Calculated properties

Ca4AsNbS8 in C2/m, no. 12 / PET-MAD-S 1.6 (machine-learned potential) / unit-cell volume (28 atoms) 655.3 Å³
Nb2S5 in Pmmn / r²SCAN+D3(BJ) / cell volume V (14 atoms) 387.6 Å³
Hf6Sb2As in P-62m, no. 189 / PET-OMat-S (machine-learned potential) / cell volume (9 atoms) 190.0 Å³ / volume per atom 21.11 Å³
ZnGeSbAs in I2_12_12_1, no. 24 / HSE06 / volume of the unit cell (16 atoms) 408.2 Å³
Hg3AsSeI in P3 / r²SCAN+rVV10 / unit cell volume 183.7 Å³ / number of formula units Z 1
FeMn3Pd3 in Cm, no. 8 / PBEsol (remark: not the ground state) / unit-cell volume 195.6 Å³ / number of atoms in the cell 14 / volume per atom 13.97 Å³
AgAlF5 in C2/c, no. 15 / r²SCAN / unit-cell volume 350.8 Å³ / number of atoms in the cell 28 / volume per atom 12.53 Å³
CaSi6N8 in Imm2, no. 44 / PBEsol / unit cell volume (30 atoms) 352.6 Å³
NbTiC2 in P4/mmm, no. 123 / r²SCAN / unit-cell volume 42.93 Å³ / number of formula units Z 1 / volume per atom 10.73 Å³
AlSb in F-43m / PBE+D3 / volume of the conventional unit cell 236.3 Å³ / number of atoms in the cell 8 / volume per atom 29.54 Å³
Hg2TeSe in R3m / r²SCAN+rVV10 / volume of the unit cell (hexagonal axes, 12 atoms) 382.1 Å³
sodium bismuth tetrafluoride in P4/mmm, no. 123 / PBEsol / unit-cell volume 85.44 Å³ / number of formula units Z 1 / volume per atom 14.24 Å³
BaAg3Sb2 in C2/m, no. 12 / r²SCAN+rVV10 / volume of the unit cell (24 atoms) 613.2 Å³
HfZrCSi in P4/mmm, no. 123 / PBEsol / volume of the conventional unit cell (Z = 1) 62.58 Å³
Y2Cu3AlGa in Cm, no. 8 / PET-MAD-S 1.6 (machine-learned potential) / volume of the unit cell (Z = 2) 252.0 Å³ / volume per atom 18.00 Å³
AlGaTe3 in Cc / PBEsol / unit-cell volume 619.2 Å³ / number of atoms in the cell 20
monoclinic CuO in C2/c / PBEsol / unit-cell volume (Z = 4) 85.36 Å³
Cd2HgZn3S6 in P3m1, no. 156 / PET-MAD-S 1.6+D3(BJ) (machine-learned potential) / unit cell volume (Z = 1) 265.3 Å³ / volume per atom 22.11 Å³
hcp aluminium / PBEsol / cell volume (2 atoms) 32.74 Å³
AlB2-type zirconium boride / BEEF-vdW / conventional cell volume 30.84 Å³ / number of formula units Z 1 / volume per atom 10.28 Å³
Sc2TiAl in Fm-3m, no. 225 / LDA / unit-cell volume (Z = 4) 302.1 Å³
CaAg2In in Fm-3m, no. 225 / LDA / unit-cell volume (Z = 4) 317.1 Å³ / volume per atom 19.82 Å³
Al3Ag in Pm-3m, no. 221 / PBEsol / cell volume 65.64 Å³ / number of atoms in the cell 4
AgNi8In3 in R3m, no. 160 / PET-OMat-S (machine-learned potential) / unit cell volume (hexagonal axes, 36 atoms) 494.8 Å³